r2SCAN+rVV10 gives RbPb2Br5 (rubidium lead bromide) (space group I4/mcm, no. 140) an isochoric heat capacity (50 K) of 131.2 J/(mol K), an isochoric heat capacity (100 K) of 176.8 J/(mol K), an isochoric heat capacity (200 K) of 193.6 J/(mol K), an isochoric heat capacity (298 K) of 196.8 J/(mol K), an isochoric heat capacity (600 K) of 199.2 J/(mol K) and an isochoric heat capacity (1000 K) of 199.2 J/(mol K).